Simulation summary

Compound  Space group  Functional  Result
Rh₂GeAs  Pmn2₁  r2SCAN meta-GGA  cell volume V (Z = 2) 122.6 Å³; volume per atom 15.33 Å³
BaGeF₆  R3̄m  r2SCAN meta-GGA  unit cell volume (hexagonal axes, 24 atoms) 332.6 Å³; volume per atom 13.86 Å³
BaSm₂Sc₂O₇  P4₂/mnm  r2SCAN meta-GGA  unit-cell volume 672.5 Å³; number of atoms in the cell 48
Pb3HgS2Te2  P3m1  DFT-LDA  volume of the unit cell 271.9 Å³; number of formula units Z 1